Calculations on monoclinic C11H10N2O2 (P2_1, no. 4) with r2SCAN+rVV10 yield a mean C Bader volume of 9.7 Å^3, a mean H Bader volume of 5.8 Å^3, a mean O Bader volume of 17.7 Å^3 and a mean N Bader volume of 12.6 Å^3. With r²SCAN, we obtain for Ta6FeIn (Pm-3) a relative change in magnetic moment per unit volumetric strain, (dM/M)/(dV/V) of 1.70 and a bulk modulus of elasticity of 185 GPa. With r²SCAN, we obtain for orthorhombic Ru2GdSiC (Cmcm, no. 63) a shear modulus of 84.0 GPa, a Young's modulus E of 220 GPa, a Poisson ratio (ν) of 0.31, a crystallographic density D_x of 8.78 g/cm^3, a bulk modulus of elasticity of 191 GPa and a universal anisotropy index A^U of 0.30. With r2SCAN+rVV10 shifted to the HSE06 gap, we obtain for orthorhombic GdSeCl (Pmmn, no. 59) an E_onset (direct absorption, α = 1/μm) of 3.38 eV, a computed blueshift of the absorption onset from the bandgap of 0.07 eV, an E_onset (direct absorption, α = 10/μm) of 3.65 eV, an α_dir(589 nm) of 0.00 per μm and an ideal solar conversion efficiency of a 0.5 micron thick PV cell without phonon-assisted absorption of 1.8 %. Calculations on B2 RhAl (Pm-3m) (-1% biaxial strain in the (111) plane) with r²SCAN yield a lattice parameter along the a axis of 2.965 Å, a crystallographic density D_x of 8.273 g/cm^3, a ⟨d_NN⟩ of 2.558 Å, a minimum first-shell distance around Al of 2.558 Å, a longest Al bond length in the first coordination shell of 2.598 Å and an ε_⊥ (normal to the (111) plane) of 0.739 %. Experimentally, unstrained RhAl (CsCl type, Pm-3m) has a = 2.99 Å. Experimentally, unstrained RhAl (Pm-3m) has a density of 8.1 g/cm³ (X-ray). Calculations on hexagonal Cu4PtSr (P-6m2, no. 187) with SevenNet-l3i5 (machine-learned potential) yield an elastic constant C44 of 35.04 GPa, a Poisson's ratio (Voigt–Reuss–Hill average) of 0.341, a longitudinal wave velocity of the polycrystalline aggregate of 3.862 km s⁻¹, an isotropic aggregate V_S of 1.899 km s⁻¹ and a Θ_D (elastic) of 248.4 K. With r2SCAN+rVV10, we obtain for orthorhombic PdSrSb2 (Cmcm, no. 63) (remark: metallic, and in good metals electrons carry most of the heat) a ratio of bulk modulus to shear modulus of 3.09, a longitudinal sound velocity of 3.69 km s⁻¹, a sound velocity v_T (shear mode) of 1.75 km s⁻¹, a mean sound speed of 1.97 km s⁻¹, a Debye temperature of 197 K and a κ_ph,min of 0.45 W/(m K). With r²SCAN, we obtain for Ba2Ca3Mg2 (Cmmm) a crystallographic density D_x of 2.45 g/cm^3. Calculations on monoclinic Y5CaSe6 (C2/m, no. 12) with r²SCAN yield a C_abs/V of a small sphere in water (400–700 nm) of 47 μm²/μm³ and a C_abs/V of a small sphere in water (700–1350 nm) of 7.0 μm²/μm³. With r2SCAN+rVV10, we obtain for monoclinic MnNi2S6 (C2/m, no. 12) a Θ_CW of -7.3 K. With r2SCAN with HSE06 band edges, we obtain for a nitrogen dopant on an oxygen site (NO) in orthorhombic MgSO4 (Pnma, no. 62) (direct coordinates 0.35 0.25 0.46, Wyckoff symbol 4c) an ε(+1/0) − E_v of 1.16 eV, an E_c − ε(+1/0) of 6.68 eV, an ε(0/-1) − E_v of 3.02 eV and an E_c − ε(0/-1) of 4.82 eV. Calculations on As substituting for P in SrGaP (Pnma) (1 in 8) with WC yield a computed HOMO-LUMO gap of 0.000 eV.